{"formula": "orthorhombic Pt₂CoGe", "sg": "Fmmm", "xc": "r2SCAN", "electrons per atom (filled shells, Ge 4p)": 2.8, "band centre from the Fermi level (filled shells, Ge 4p) [eV]": -5.46}
{"formula": "Ba4Bi2O", "sg": "I4mm", "xc": "r²SCAN+rVV10", "electrons per atom (filled shells, O 2p)": 5.3, "band centre from the valence band top (filled shells, O 2p) [eV]": -2.95}
{"formula": "trigonal ThReBr", "sg": "P-3m1", "xc": "r²SCAN+rVV10", "electrons per atom (filled shells, Th 6d)": 2.6, "band centre from the Fermi level (filled shells, Th 6d) [eV]": -3.03, "electrons per atom (filled shells, Th 5f)": 0.5, "band centre from the Fermi level (filled shells, Th 5f) [eV]": -2.37, "electrons per atom (filled shells, Re 5d)": 5.9, "band centre from the Fermi level (filled shells, Re 5d) [eV]": -2.94}
{"formula": "tetragonal Cs₂TcBrCl₅", "sg": "I4mm", "xc": "r²SCAN+rVV10", "electrons per atom (filled shells, Cl 3p)": 5.5, "band centre from the valence band top (filled shells, Cl 3p) [eV]": -1.93}
{"formula": "orthorhombic LaFe₂In", "sg": "Pmma", "xc": "r2SCAN", "electrons per atom (filled shells, La 5d)": 2.3, "band centre from the Fermi level (filled shells, La 5d) [eV]": -2.06, "electrons per atom (filled shells, La 4f)": 0.2, "band centre from the Fermi level (filled shells, La 4f) [eV]": -1.30, "electrons per atom (filled shells, Fe 3d)": 6.7, "band centre from the Fermi level (filled shells, Fe 3d) [eV]": -2.36}
{"formula": "YCoAl3", "sg": "Pnma", "xc": "r2SCAN", "electrons per atom (filled shells, Y 4d)": 2.2, "band centre from the Fermi level (filled shells, Y 4d) [eV]": -2.14, "electrons per atom (filled shells, Co 3d)": 8.1, "band centre from the Fermi level (filled shells, Co 3d) [eV]": -1.69, "electrons per atom (filled shells, Al 3p)": 2.2, "band centre from the Fermi level (filled shells, Al 3p) [eV]": -3.23}
{"formula": "orthorhombic Mo₃AlB₄", "sg": "Pmmm", "xc": "r2SCAN", "electrons per atom (filled shells, Mo 4d)": 5.3, "band centre from the Fermi level (filled shells, Mo 4d) [eV]": -3.76, "electrons per atom (filled shells, Al 3p)": 1.9, "band centre from the Fermi level (filled shells, Al 3p) [eV]": -4.42, "electrons per atom (filled shells, B 2p)": 2.4, "band centre from the Fermi level (filled shells, B 2p) [eV]": -6.18}
{"formula": "orthorhombic Cs₂CoPt₂Se₄", "sg": "Fmmm", "xc": "r²SCAN+rVV10", "electrons per atom (filled shells, Se 4p)": 4.6, "band centre from the valence band top (filled shells, Se 4p) [eV]": -3.62}